Al₅Co₆Si (010) surface [Cmmm], terminated by Co₂Al₂ over Co₂AlSi | r2SCAN | work function: 4.88 eV
CoNaPO₄ [P2₁/c] | r2SCAN+U | mean spins with what they induce (Co): 3 μB
SrGe2O5 [P-1] | r2SCAN | net moment: 0.00 μB per atom
VRbCs₂O₄ [P2₁/m] | HSE06 | calculated band gap: 5.45 eV
HfC(110) (rock salt structure)–Fe(110) interface | r2SCAN+rVV10 | spacing: 1.90 Å
perovskite ScTbO₃, calculated at 300 K | r2SCAN | lattice thermal conductivity within one 100 nm grain (a): 2.5 W/(m K) | lattice thermal conductivity within one 100 nm grain (b): 2.5 W/(m K) | lattice thermal conductivity within one 100 nm grain (c): 2.5 W/(m K)
SnSrO₃ [Imma], point defect Va(O), 8g site at (0.25, 0.04, 0.25) | DD-RSH-CAM (remark: further charges may be stable; The perfect crystal gains by a distortion that a defect or a carrier set off in another calculation, so it is probably unstable at 0 K, and these numbers are for the undistorted form) | emission width at 300 K (hole capture at charge +1): 0.62 eV
GeS₂ [I4̄] | r2SCAN+rVV10 | energy of formation: -0.35 eV per atom [lab value: GeS2 (phase not stated): formation enthalpy -125.4 kJ/mol, or -0.4332 eV/atom (298 K)]
PtS [P42/mmc], -1% uniaxial strain along [100] | PBEsol (remark: without LO-TO splitting) | top optical phonon: 479 cm⁻¹
Hf₃YN₄ [P6₃/mmc] | r2SCAN | shear modulus: 163 GPa | Young's modulus: 400 GPa | Poisson ratio: 0.23 | density: 11.5 g/cm³ | hydrostatic bulk modulus: 243 GPa | universal anisotropy index: 0.01
SnAg₂Te₃ [Imm2] | r2SCAN+rVV10 | states at the Fermi level per eV per atom of its element (Ag 4d): 0.037 | states at the Fermi level per eV per atom of its element (Sn 5s): 0.034 | states at the Fermi level per eV per atom of its element (Sn 5p): 0.035 | states at the Fermi level per eV per atom of its element (Te 5s): 0.004 | states at the Fermi level per eV per atom of its element (Te 5p): 0.12
Ti₂NiS₄ [C2/m] | r2SCAN | shear modulus: 57.1 GPa | Young's modulus: 138 GPa | Poisson ratio: 0.21 | density: 4.12 g/cm³ | hydrostatic bulk modulus: 78.8 GPa | universal anisotropy index: 0.30
CsCOF₃ [P2₁/c] | r2SCAN | strongest infrared line: 1571 cm-1 | strongest infrared line's intensity: 793 km/mol | total infrared intensity: 2757 km/mol | highest polar longitudinal frequency: 1630 cm-1
Mg6ZnVO8 [P4/mmm] | r2SCAN+U and HSE06 | highest polar longitudinal frequency: 708 cm-1
K4ZnP2 [R-3m] | r2SCAN+rVV10 | mean Bader basin volume (K): 25.4 Å³ | mean Bader basin volume (Zn): 27.6 Å³ | mean Bader basin volume (P): 50.0 Å³
Pb₄PdPt [P4/mmm] | PBEsol | density: 12.52 g/cm³ | mean distance to the nearest neighbour: 2.898 Å | lattice constant a: 4.739 Å | lattice constant c: 6.677 Å | mean distance from the Pb site to its 4 nearest neighbours: 2.898 Å